r2SCAN+U predicts that monoclinic Ag2FeF6 (space group #12) has a calculated bandgap of 0.00 eV.